First-principles data

La8O8STe3 (space group P4/mmm)
functional: DFT (PBEsol)
unit cell volume: 419.3 Å³
number of atoms in the cell: 20

intermetallic NiBi3 (space group Pnma)
functional: r²SCAN+rVV10
conventional cell volume: 417.8 Å³
number of formula units Z: 4

scheelite-type erbium vanadate
functional: DFT (PBEsol)
unit cell volume (Z = 4): 274.7 Å³
volume per atom: 11.45 Å³

intermetallic La6HfNbBi10 (space group P-31m)
functional: DFT (PBEsol)
cell volume: 520.5 Å³
number of atoms in the cell: 18

vanadium molybdenum oxide (V2MoO8) (space group Cmm2)
functional: DFT-LDA
unit cell volume: 270.3 Å³
number of formula units Z: 2
volume per atom: 12.28 Å³

cadmium tin nitride (space group R3m)
functional: PET-MAD-S 1.6 (machine-learned potential)
unit cell volume (hexagonal axes): 189.3 Å³
number of formula units Z: 3

Co (space group Im-3m)
functional: DFT (PBE)
cell volume V: 22.32 Å³
number of atoms in the cell: 2

O11 Pb2 Se2 V2 (space group P-1)
functional: DFT (PBE)
conventional cell volume (Z = 2): 506.3 Å³

K2HgSnSe4 (space group I-42m)
functional: HSEsol
volume of the unit cell (16 atoms): 447.4 Å³

lead rhenium oxide (PbReO3) (space group P6_3mc)
functional: vdW-DF-C09
unit cell volume (10 atoms): 147.4 Å³

Rh3Al2In (space group P4/mmm)
functional: PET-OMat-S (machine-learned potential)
cell volume (6 atoms): 88.19 Å³

Cd2 S2 Se1 Zn1 (space group P3m1)
functional: Stillinger-Weber (force field)
unit cell volume (6 atoms): 143.0 Å³

intermetallic Mg2LuAg (space group F-43m)
functional: r2SCAN meta-GGA
volume of the unit cell (Z = 4): 340.5 Å³
volume per atom: 21.28 Å³

Ag1 Li3 N4 O12 (space group R32)
functional: r2SCAN meta-GGA
unit cell volume (hexagonal axes): 627.0 Å³
number of formula units Z: 3

C1 V2 (space group P-3m1)
functional: PET-MAD-S 1.6 (machine-learned potential)
cell volume: 32.25 Å³
number of atoms in the cell: 3
volume per atom: 10.75 Å³

palladium tin ruthenium telluride (Pd2SnRuTe6) (space group Pm)
functional: r²SCAN+rVV10
unit cell volume (Z = 2): 493.4 Å³

HfZrAl (space group Pm)
functional: PET-OMat-S (machine-learned potential)
unit cell volume (Z = 2): 124.5 Å³

titanium palladium germanide (TiPdGe) (space group P2_1/m)
functional: r2SCAN meta-GGA
volume of the unit cell (Z = 6): 279.2 Å³

cubic perovskite strontium hafnium oxide
functional: rSCAN
unit cell volume (Z = 1): 68.95 Å³
volume per atom: 13.79 Å³

HfZrMo2 (space group Fm-3m)
functional: DFT-LDA
volume of the unit cell: 278.2 Å³
number of atoms in the cell: 16

C3H3O3N3 (space group C2/c)
functional: r²SCAN+rVV10
conventional cell volume (Z = 4): 456.5 Å³

Al1 Hg4 Rb2 Sc1 Te8 (space group P222)
functional: DFT (PBEsol)
cell volume (Z = 1): 583.4 Å³

NiSiS3 (space group C2/m)
functional: r²SCAN+rVV10
unit cell volume: 391.4 Å³
number of formula units Z: 4

Al1 C2 Li1 O6 (space group R-3)
functional: HSE06 hybrid DFT
volume of the conventional unit cell (hexagonal axes, 30 atoms): 263.1 Å³

hafnium niobium carbide (HfNb2C3) (space group P-3m1)
functional: r2SCAN meta-GGA
unit cell volume: 69.78 Å³
number of atoms in the cell: 6
volume per atom: 11.63 Å³

Sr3Mn2O8 (space group R-3m)
functional: r2SCAN meta-GGA
cell volume V (hexagonal axes, 39 atoms): 534.3 Å³

intermetallic TiGa2 (space group Cmmm)
functional: r2SCAN meta-GGA
remark: doubtful: the cells may differ in a second way, such as a distortion that only some of them made, so their differences needn't come from the stated change
cell volume V: 93.59 Å³
number of atoms in the cell: 6
volume per atom: 15.60 Å³

C1 Hf1 N5 Ti5 (space group Cm)
functional: GFN1-xTB (tight binding)
cell volume V: 227.2 Å³
number of atoms in the cell: 24
volume per atom: 9.469 Å³

F1 Na3 S1 (space group Pm-3m)
functional: r2SCAN meta-GGA
cell volume V: 83.66 Å³
number of formula units Z: 1

yttrium tantalum germanide (YTaGe) (space group P4/nmm)
functional: DFT-LDA
conventional cell volume (6 atoms): 119.8 Å³

As2 Mo1 P2 W1 (space group P1)
functional: DFT (PBEsol)
conventional cell volume (6 atoms): 93.59 Å³

alpha-SnO (space group P4/nmm)
functional: r2SCAN meta-GGA
unit-cell volume: 71.72 Å³
number of formula units Z: 2